* GeSi3 (Cmcm): MS2 conventional cell volume (16 atoms) 330.9 Å³
* IrBe2 (P-62m): r²SCAN conventional cell volume (Z = 3) 89.73 Å³
* Zn4STe3 (Cm): r²SCAN conventional cell volume 418.1 Å³, number of atoms in the cell 16
* GdFeO3 (Pnma): r²SCAN conventional cell volume 229.4 Å³, number of formula units Z 4